r2SCAN+rVV10 run on BiOCl(001) [P4/nmm]/Bi2In4S9(100) [P2_1/m] junction finished: work of separation (WoS) = 0.197 J/m2, smallest cross-interface atomic separation = 3.06 angstrom, interfacial dipole shift = -0.549 eV
r2SCAN+rVV10 run on R-3m Ba2PCl(10-14) on Pnma TlF3(010) finished: work of separation (WoS) = 1.40 J/m2, smallest cross-interface atomic separation = 2.50 angstrom
r2SCAN+rVV10 run on Ca(001)/MoC(10−10) (tungsten carbide type) stack finished: interfacial cleavage energy = 2.53 J/m2, min(W_sep, 2γ_metal) = 1.10 J/m2, equilibrium contact angle = 0 deg, interfacial distance = 1.99 angstrom
r2SCAN+rVV10 run on Cmc21 Cs2S3(010) on P2/c ScTaO4(110) finished: work of separation (WoS) = 0.517 J/m2, smallest cross-interface atomic separation = 2.66 angstrom, interfacial dipole shift = -2.06 eV
r2SCAN+rVV10 run on ScAl3N4(010) [Cm] [wurtzite (11-20)]/CuGaS2(101) [I-42d] junction finished: work of separation (WoS) = 1.08 J/m2, smallest cross-interface atomic separation = 1.90 angstrom, interfacial dipole shift = -1.43 eV
r2SCAN+rVV10 run on CaO2(001) [I4/mmm]/GeO2(100) [P4_2/mnm] junction, lattice match 2 finished: work of separation (WoS) = 0.380 J/m2, smallest cross-interface atomic separation = 2.58 angstrom, interfacial dipole shift = -0.0410 eV
r2SCAN+rVV10 run on SrTl(100) [Pm-3m]/SrO(100) [Fm-3m] junction (remark: this method failed a lab check: work of separation) finished: work of separation (WoS) = 0.641 J/m2
r2SCAN+rVV10 run on ScB2(10-11) [P6/mmm]/TbAs(100) [Fm-3m] junction finished: work of separation (WoS) = 1.61 J/m2, smallest cross-interface atomic separation = 2.17 angstrom, work function of ScB2 minus that of TbAs = -0.210 eV
r2SCAN+rVV10 run on Na(110) [Im-3m]/Hf2Ge(112) [I4/mcm] junction finished: work of separation (WoS) = 1.15 J/m2, smallest cross-interface atomic separation = 2.89 angstrom, work function of Na minus that of Hf2Ge = -0.777 eV
r2SCAN+rVV10 run on TiSi(110) [Pnma]/Zn3Mo2O9(001) [P2_1/m] junction (remark: this method failed a lab check: work of separation) finished: work of separation (WoS) = 1.75 J/m2
r2SCAN+rVV10 run on Li(110) [Im-3m]/Cu(111) [Fm-3m] junction finished: work of separation (WoS) = 2.02 J/m2, smallest cross-interface atomic separation = 2.39 angstrom, work function of Li minus that of Cu = -1.71 eV
r2SCAN+rVV10 run on MgF2(100) [P4_2/mnm]/RbLaSe2(10-14) [R-3m] junction finished: work of separation (WoS) = 0.651 J/m2, smallest cross-interface atomic separation = 2.43 angstrom, interfacial dipole shift = 1.17 eV
r2SCAN+rVV10 run on P-31m Ta2N(11-2-1) on Fm-3m TbAs(100) finished: work of separation (WoS) = 2.01 J/m2, smallest cross-interface atomic separation = 2.47 angstrom, work function of Ta2N minus that of TbAs = 0.344 eV
r2SCAN+rVV10 run on Hg3S2Cl2(100) [I2_13]/TbNiSb(100) [F-43m] junction finished: work of separation (WoS) = 1.74 J/m2, smallest cross-interface atomic separation = 2.21 angstrom, interfacial dipole shift = 0.74 eV
r2SCAN+rVV10 run on YSi2(001) [I4_1/amd]/HoS(100) [Fm-3m] junction finished: work of separation (WoS) = 1.66 J/m2, smallest cross-interface atomic separation = 2.91 angstrom, work function of YSi2 minus that of HoS = 2.08 eV
r2SCAN+rVV10 run on Ac(111) [Fm-3m]/Mg(10-10) [P6_3/mmc] junction finished: work of separation (WoS) = 1.41 J/m2, smallest cross-interface atomic separation = 3.32 angstrom, work function of Ac minus that of Mg = -0.517 eV